Computed values

r2SCAN gives GdVO4 (space group P4/nbm, tetragonal) (for T = 600 K) a phonon frequency at which cumulative κ_lat reaches 50% of the total of 78 cm^-1 and a phonon frequency at which cumulative κ_lat reaches 90% of the total of 404 cm^-1.

r2SCAN predicts that Pd2Cu3Ag2 (space group C2/m, monoclinic) has a principal component of the electric field gradient at the palladium site of -1.09 ×10²¹ V/m², an EFG asymmetry (Pd) of 0.81, an absolute value of the nuclear quadrupole coupling constant of palladium of 17.4 MHz, a position of the highest-frequency peak in the palladium NQR spectrum of 4.73 MHz, a principal component of the electric field gradient at the silver site of 1.12 ×10²¹ V/m² and an EFG asymmetry (Ag) of 0.91.

PBEsol gives V5Ru (space group Cmmm, orthorhombic) ((100) in-plane biaxial strain of -0.75%) a density of states within about 0.2 eV of the Fermi energy of 0.924 states/eV per atom, an elastic strain energy of 1.274 meV atom⁻¹ and a mean in-plane stress (negative in compression) of -2.270 GPa.

PBEsol predicts that K4GaNbN4 (space group Pban, orthorhombic) has a volume of 18.1 Å^3/atom.